Q: What does PBEsol+DMFT give for MoRe4Ta2 in C2/m?
A: The max. long-lived d moment (PM state) is 0.027 μ_B, the instantaneous d-shell moment (maximum over sites) is 1.719 μ_B and the ratio of the quasiparticle effective mass to the band mass is 1.016.

Q: What does PBEsol+DMFT give for Au3Pd3V2 in Fmmm?
A: The max. long-lived d moment (PM state) is 2.856 μ_B and the instantaneous d-shell moment (maximum over sites) is 3.109 μ_B.

Q: What does PBEsol+DMFT give for the point defect W_Mo (next to 6 S) in MoS3TeV in P-6m2 (sublattice concentration 1/6)?
A: The max. long-lived d moment (PM state) is 0.535 μ_B and the instantaneous d-shell moment (maximum over sites) is 1.837 μ_B.

Task: estimate the PBEsol+DMFT result for FeNi2Ti in I4/mmm.
Answer: max. long-lived d moment (PM state) 1.599 μ_B, instantaneous d-shell moment (maximum over sites) 2.209 μ_B and ratio of the quasiparticle effective mass to the band mass 2.942